formula	space group	functional	V/N [Å³/atom]
MnNa₆F₈	Fm3̄m, No. 225	r2SCAN+U	13